DFT results

| Crystal | Symmetry | Functional | Result |
|---|---|---|---|
| Ag2InSr8 | C2/m | r²SCAN | number of electrons in occupied 4d states per Ag atom 9.9; centroid of the occupied Ag 4d PDOS (EF = 0) -4.96 eV; number of electrons in occupied 5s states per In atom 1.7; centroid of the occupied In 5s PDOS (EF = 0) -4.93 eV; number of electrons in occupied 5p states per In atom 3.7; centroid of the occupied In 5p PDOS (EF = 0) -0.93 eV |
| CuSe3SrTi | Cmcm | r²SCAN | number of electrons in occupied 3d states per Cu atom 9.7; DOS-weighted average of E − E_VBM over occupied Cu 3d states -2.69 eV; number of electrons in occupied 3d states per Ti atom 2.7; DOS-weighted average of E − E_VBM over occupied Ti 3d states -2.13 eV; number of electrons in occupied 4p states per Se atom 5.0; DOS-weighted average of E − E_VBM over occupied Se 4p states -3.46 eV |
| NiO6Pd2Rb2 | C2/m | r²SCAN+U | number of electrons in occupied 4p states per Rb atom 5.9; DOS-weighted average of E − E_VBM over occupied Rb 4p states -10.37 eV; number of electrons in occupied 3d states per Ni atom 8.2; DOS-weighted average of E − E_VBM over occupied Ni 3d states -2.38 eV; number of electrons in occupied 4d states per Pd atom 7.9; DOS-weighted average of E − E_VBM over occupied Pd 4d states -3.61 eV |
| BiPdTi | I4/mmm | r²SCAN | number of electrons in occupied 6p states per Bi atom 3.4; centroid of the occupied Bi 6p PDOS (EF = 0) -3.08 eV |
| BiCe2Cs3Te6 | C2/m | r²SCAN+rVV10 | number of electrons in occupied 5p states per Cs atom 6.0; DOS-weighted average of E − E_VBM over occupied Cs 5p states -9.20 eV; number of electrons in occupied 5d states per Ce atom 1.7; number of electrons in occupied 4f states per Ce atom 1.2; DOS-weighted average of E − E_VBM over occupied Ce 4f states -0.15 eV; number of electrons in occupied 6s states per Bi atom 2.0 |
| MgZn2-type HoTc2 | - | r²SCAN | number of electrons in occupied 5d states per Ho atom 2.2; centroid of the occupied Ho 5d PDOS (EF = 0) -2.12 eV; number of electrons in occupied 4d states per Tc atom 6.1; centroid of the occupied Tc 4d PDOS (EF = 0) -2.42 eV |
| KY(CO3)2 | C2/c | r²SCAN | number of electrons in occupied 2p states per O atom 4.8; DOS-weighted average of E − E_VBM over occupied O 2p states -3.10 eV |
| B6Ba3Ge2O16 | P-1 | r²SCAN | number of electrons in occupied 2p states per B atom 1.1; DOS-weighted average of E − E_VBM over occupied B 2p states -5.28 eV; number of electrons in occupied 2p states per O atom 5.0; DOS-weighted average of E − E_VBM over occupied O 2p states -2.95 eV |
| Al2Cs2GeSi | P4mm | r²SCAN | number of electrons in occupied 4p states per Ge atom 3.4; centroid of the occupied Ge 4p PDOS (EF = 0) -2.08 eV; number of electrons in occupied 3p states per Si atom 3.4; centroid of the occupied Si 3p PDOS (EF = 0) -2.12 eV |
| Cl6Co2Cs | C2/m | r²SCAN+U+rVV10 | number of electrons in occupied 5p states per Cs atom 6.0; DOS-weighted average of E − E_VBM over occupied Cs 5p states -6.37 eV; number of electrons in occupied 3d states per Co atom 7.2; DOS-weighted average of E − E_VBM over occupied Co 3d states -3.18 eV; number of electrons in occupied 3p states per Cl atom 5.5; DOS-weighted average of E − E_VBM over occupied Cl 3p states -2.14 eV |
| BiRh3Te5 | P2/m | r²SCAN | number of electrons in occupied 6s states per Bi atom 1.8; centroid of the occupied Bi 6s PDOS (EF = 0) -11.41 eV; number of electrons in occupied 6p states per Bi atom 3.0; centroid of the occupied Bi 6p PDOS (EF = 0) -3.46 eV; number of electrons in occupied 4d states per Rh atom 8.3; centroid of the occupied Rh 4d PDOS (EF = 0) -3.10 eV |
| GeSSb | Pnna | r²SCAN+rVV10 | number of electrons in occupied 4s states per Ge atom 1.3; DOS-weighted average of E − E_VBM over occupied Ge 4s states -8.92 eV; number of electrons in occupied 4p states per Ge atom 2.4; number of electrons in occupied 5s states per Sb atom 1.7; DOS-weighted average of E − E_VBM over occupied Sb 5s states -8.28 eV; number of electrons in occupied 5p states per Sb atom 3.1 |